GaZn3Mg2 (Cm, No. 8); r2SCAN meta-GGA; interband ε_2 at 0.5 eV 31; interband ε_2 at 0.75 eV 31; interband ε_2 at 1 eV 42; interband ε_2 at 1.25 eV 46; interband ε_2 at 1.5 eV 34; interband ε_2 at 2 eV 35
Bi2Te2Se/ZrS3 vdW heterojunction; r²SCAN+rVV10; interlayer binding energy per unit area 14.99 meV Å⁻²; interlayer separation 3.511 angstrom
BiIrSe (P213, No. 198), using the IrBiS cell parameters; DD-PBE0+SOC; calculated lowest direct bandgap 1.140 eV
HfTa5Ru6 (Cmmm); r2SCAN meta-GGA; calculated energy band gap 0.0 eV